DFT results

DFT-PBEsol run on tetragonal SrFeNO2 [P4/mmm] finished: volume of the conventional unit cell (Z = 1) = 54.89 Å³
hybrid DFT (HSE06) run on Sc3Al [I4/mmm] finished: volume of the conventional unit cell (Z = 2) = 177.0 Å³
DFT (r2SCAN) run on monoclinic ZnAlInS2Te2 [C2] finished: volume of the conventional unit cell (14 atoms) = 388.4 Å³, volume per atom = 27.74 Å³
DFT (r2SCAN) run on orthorhombic NbNiRuCu [Pmmm] finished: volume of the conventional unit cell = 52.80 Å³, number of atoms in the cell = 4, volume per atom = 13.20 Å³
MACE-MPA-0 (machine-learned potential) run on cubic V6FeAu [Pm-3] finished: volume of the conventional unit cell = 107.5 Å³, number of atoms in the cell = 8, volume per atom = 13.44 Å³
DFT-PBEsol run on orthorhombic Sc2PAsO8 [Cmmm] finished: volume of the conventional unit cell = 242.2 Å³, number of atoms in the cell = 24
DFT (r2SCAN) run on hexagonal TmGaSi [P-6m2] finished: volume of the conventional unit cell = 56.22 Å³, number of atoms in the cell = 3, volume per atom = 18.74 Å³
r2SCAN+rVV10 run on hexagonal GeSi2As3 [P6_3/mcm] finished: volume of the conventional unit cell (24 atoms) = 555.4 Å³, volume per atom = 23.14 Å³
r2SCAN+D3(BJ) run on tetragonal LiCd2GaTe4 [I-42m] finished: volume of the conventional unit cell (Z = 2) = 510.0 Å³, volume per atom = 31.87 Å³
AM05 run on cubic KI (potassium iodide) [Fm-3m] finished: volume of the conventional unit cell = 364.9 Å³, number of formula units Z = 4
DFT-PBEsol run on tetragonal ScRhAu2 [P4/mmm] finished: volume of the conventional unit cell (4 atoms) = 64.61 Å³
GFN1-xTB (tight binding) run on CuAu-ordered Ga0.5Al0.5As finished: volume of the conventional unit cell = 91.23 Å³, number of atoms in the cell = 4
r2SCAN+U+rVV10 run on monoclinic TlPbMnBr5 [C2/c] finished: volume of the conventional unit cell (Z = 4) = 1132 Å³, volume per atom = 35.38 Å³
RPBE run on hexagonal MnPd [P-6m2] (remark: not the ground state) finished: volume of the conventional unit cell (2 atoms) = 31.90 Å³
DFT (LDA) run on La2SSeH2 [P-3m1] finished: volume of the conventional unit cell (6 atoms) = 107.2 Å³
r2SCAN+U run on monoclinic Ti2VO5 [C2/c] finished: volume of the conventional unit cell (Z = 4) = 342.4 Å³
PET-OMAD-S (machine-learned potential) run on hexagonal Y3RhPd2Ga3 [P-62m] finished: volume of the conventional unit cell = 169.7 Å³, number of formula units Z = 1
DFT (r2SCAN) run on cubic Ba15Ca8Mo8O48 [F-43m] finished: volume of the conventional unit cell = 4731 Å³, number of formula units Z = 4, volume per atom = 14.97 Å³
optB88-vdW run on AgTlSnCl6 [P312] finished: volume of the conventional unit cell (9 atoms) = 274.0 Å³
PET-OMat-S (machine-learned potential) run on spinel MnNi2O4 finished: volume of the conventional unit cell = 591.2 Å³, number of atoms in the cell = 56
DFT (r2SCAN) run on monoclinic RbK2PrV2O8 [C2/m] finished: volume of the conventional unit cell = 493.6 Å³, number of formula units Z = 2, volume per atom = 17.63 Å³
DFT-PBEsol run on cubic LaZn [Pm-3m] finished: volume of the conventional unit cell = 50.11 Å³, number of atoms in the cell = 2
r2SCAN+rVV10 run on BiHgSbS4 [C2/m] finished: volume of the conventional unit cell = 705.3 Å³, number of formula units Z = 4
DFT (r2SCAN) run on ZrMnAs [P-62m] finished: volume of the conventional unit cell = 150.5 Å³, number of atoms in the cell = 9, volume per atom = 16.72 Å³